Calculated properties

formula & symmetry & system & functional & remark & result \\
\hline
silver hexafluorotitanate (Ag2TiF6) & P42/mnm & Al(Ti) center & r2SCAN with HSE06 band edges & further charges may be stable & no. of unpaired e⁻ (charge 0) 1; no. of unpaired e⁻ (charge -1) 0.00 \\
BaNb2O6 & Pbam & La on Ba's site & r2SCAN with HSE06 band edges & further charges may be stable & no. of unpaired e⁻ (charge +1) 0.00; no. of unpaired e⁻ (charge 0) 1 \\
BiTeO4 & C2 & Te vacancy, site 4c at 0.23 0.63 0.64 & r2SCAN with HSE06 band edges & further charges may be stable & no. of unpaired e⁻ (charge +1) 1; no. of unpaired e⁻ (charge -1) 1; no. of unpaired e⁻ (charge -2) 0.00 \\
AlBaFO4Sr2 & I4/mcm & V(Al) center & r2SCAN with HSE06 band edges & - & no. of unpaired e⁻ (charge +3) 2; no. of unpaired e⁻ (charge +2) 1; no. of unpaired e⁻ (charge +1) 0.00; no. of unpaired e⁻ (charge 0) 1; no. of unpaired e⁻ (charge -1) 2; no. of unpaired e⁻ (charge -2) 1 \\
BeHgS2 & Pna21 & S(Hg) center & r2SCAN with HSE06 band edges & - & no. of unpaired e⁻ (charge +2) 0.00; no. of unpaired e⁻ (charge +1) 1; no. of unpaired e⁻ (charge 0) 0.00; no. of unpaired e⁻ (charge -1) 1; no. of unpaired e⁻ (charge -2) 0.00 \\
BeCdGe2P4 & I-4 & Be(Ge) center, Wyck. 2b, frac. coords. 0 0 0.5 & r2SCAN with HSE06 band edges & further charges may be stable & no. of unpaired e⁻ (charge -1) 1; no. of unpaired e⁻ (charge -2) 0.00 \\
columbite-type magnesium niobate & - & N(O) center, Wyckoff 8d, x = 0.24, y = 0.38, z = 0.42 & r2SCAN with HSE06 band edges & further charges may be stable & no. of unpaired e⁻ (charge +3) 0.00; no. of unpaired e⁻ (charge +2) 1; no. of unpaired e⁻ (charge 0) 1; no. of unpaired e⁻ (charge -1) 0.00 \\
Ni2O7Sc2 & Fd-3m & Sc(i) center & r2SCAN with HSE06 band edges & - & no. of unpaired e⁻ (charge +3) 0.00; no. of unpaired e⁻ (charge +2) 1 \\